DFT results

| Compound | Space group | Method | Result |
|---|---|---|---|
| Sc4IrAu2Zn | R-3m | r2SCAN | electrons per atom (filled shells, Zn 3d) 9.9; band centre from the Fermi level (filled shells, Zn 3d) -7.34 eV |
| Ru4PtGa5 | No. 123 | r2SCAN | electrons per atom (filled shells, Ru 4d) 7.5; band centre from the Fermi level (filled shells, Ru 4d) -2.11 eV; electrons per atom (filled shells, Pt 5d) 9.0; band centre from the Fermi level (filled shells, Pt 5d) -3.94 eV; electrons per atom (filled shells, Ga 4s) 0.9; band centre from the Fermi level (filled shells, Ga 4s) -7.68 eV |
| CsGa2PaBr8 | No. 2 | r²SCAN+rVV10 | electrons per atom (filled shells, Cs 5p) 6.0; band centre from the valence band top (filled shells, Cs 5p) -7.84 eV; electrons per atom (filled shells, Ga 4s) 1.9; band centre from the valence band top (filled shells, Ga 4s) -3.04 eV; electrons per atom (filled shells, Ga 4p) 1.0; electrons per atom (filled shells, Pa 6d) 2.6 |
| La2Pt4InGa3 | No. 115 | r2SCAN | electrons per atom (filled shells, La 5d) 1.9; band centre from the Fermi level (filled shells, La 5d) -2.74 eV; electrons per atom (filled shells, La 4f) 0.2; band centre from the Fermi level (filled shells, La 4f) -2.01 eV; electrons per atom (filled shells, Pt 5d) 9.0; band centre from the Fermi level (filled shells, Pt 5d) -3.48 eV |